Computed values

Formula & Symmetry & Theory & Result \\
\hline
K6Cl5F & C2/m, no. 12 & r2SCAN+rVV10 & hole mass (along a) 4.2 m_e; hole mass (along b) 4.4 m_e; hole mass (normal to the ab plane) 6.6 m_e \\
Na2CeGeSe4 & P2/m, no. 10 & r2SCAN+rVV10 & hole mass (at 9° from the normal to the bc plane) 0.77 m_e; hole mass (along b) 0.80 m_e; hole mass (at 9° from c) 2.5 m_e \\
La2H4Se & R-3m, no. 166 & r²SCAN & hole mass (in the ab plane) 0.38 m_e; hole mass (along c) 10 m_e \\
Bi2CdZrO6 & R3, no. 146 & r²SCAN & hole mass (in the ab plane) 2.0 m_e; hole mass (along c) 16 m_e \\
TlC3ON3 & C2/c, no. 15 & r²SCAN & hole mass (at 7° from the normal to the bc plane) 0.96 m_e; hole mass (along b) 14 m_e; hole mass (at 7° from c) 16 m_e \\
BaScHS2 & P4/mmm & r²SCAN & hole mass (in the ab plane) 0.43 m_e; hole mass (along c) 1.8 m_e \\
LiSH & Ama2, no. 40 & r²SCAN & hole mass (along a) 0.57 m_e; hole mass (along c) 2.0 m_e; hole mass (along b) 2.2 m_e \\
GaUI4 & C2/m, no. 12 & r2SCAN+rVV10 & hole mass (along b) 2.7 m_e; hole mass (at 3° from c) 24 m_e \\
FrYS2 & P63/mmc, no. 194 & r2SCAN+rVV10 & hole mass (in the ab plane) 2.0 m_e; hole mass (along c) 0.56 m_e \\
Ca3Se2S & P-3m1, no. 164 & r2SCAN+rVV10 & hole mass (in the ab plane) 0.67 m_e; hole mass (along c) 0.99 m_e \\
SrCuZn(PO4)2 & P-1, no. 2 & r²SCAN & hole mass (at 2° from a) 2.9 m_e; hole mass (at 12° from b) 46 m_e \\
LiAcAsH & P4/nmm, no. 129 & r²SCAN & hole mass (in the ab plane) 1.6 m_e; hole mass (along c) 0.21 m_e \\